{"compound": "BaCu2S2", "space_group": "I4/mmm", "system": "+1.5% uniaxial strain along [110], other dimensions held", "method": "vdW-DF-cx", "calculated smallest direct gap [eV]": 0.429, "measured": "unstrained BaCu2S2 (α, Pnma): band gap 2.3 eV"}
{"compound": "MgRhGe", "space_group": "Pnma", "method": "r2SCAN", "reflectance (450 nm) [%]": 48, "reflectance (550 nm) [%]": 51, "reflectance (633 nm) [%]": 56, "reflectance (650 nm) [%]": 58}
{"compound": "Sn2Ge2SeSTe2", "space_group": "No. 6", "system": "1 + 1 superlattice", "method": "MACE-MPA-0 (machine-learned potential)", "formation energy [eV/atom]": -0.26}
{"compound": "BaCu4S3", "space_group": "No. 63", "method": "r2SCAN", "electron density of states mass [m_e]": 0.34, "effective density of conduction states at 300 K [per cm³]": 5e+18, "distance to the next conduction band [eV]": 1.19, "hole mass [m_e]": 0.50, "hole density of states mass [m_e]": 0.79, "effective density of valence states at 300 K [per cm³]": 1.8e+19}
{"compound": "SrCu2SiSe4", "space_group": "No. 23", "system": "conduction electrons", "method": "r2SCAN + SOC", "remark": "The undoped crystal's own electrons and holes change the coefficient by 10 μV/K or more up to 10¹⁸ per cm³ at 900 K, and the second set's often at heavier doping and lower temperature too. Those values hang on the gap, and on giving electrons and holes the same relaxation time. r2SCAN usually makes a gap too narrow. HSE06 gives these bands a gap of 1.31 eV", "Seebeck coefficient at 300 K (doping 1e+18 per cm³) [μV/K]": -374, "Seebeck coefficient at 300 K (doping 1e+19 per cm³) [μV/K]": -186, "Seebeck coefficient at 300 K (doping 1e+20 per cm³) [μV/K]": -56}
{"compound": "Sb2Se2Te", "space_group": "No. 166", "system": "-1% uniaxial strain along [11-20]", "method": "r2SCAN", "calculated band gap [eV]": 0.50}
{"compound": "Cd2ZnSe3", "space_group": "P31m", "system": "(10-10) surface, 18.8 Å film", "method": "WC", "surface ionization energy [eV]": 5.64}
{"compound": "chalcopyrite AgGaSe2", "space_group": "I-42d", "system": "Se vacancy", "method": "HSE06", "transition level above valence band (+2/0) [eV]": 0.55, "transition level below conduction band (+2/0) [eV]": 0.88, "transition level above valence band (0/-1) [eV]": 1.19, "transition level below conduction band (0/-1) [eV]": 0.24}